Simulation summary

- La2FeTe4 (Fd-3m): r2SCAN+rVV10 largest atomic moment 3.44 μB, magnetisation 0.18 T, size of the spin polarisation at Fermi level 43 %, lead of parallel spins over the best other order 8 meV per magnetic atom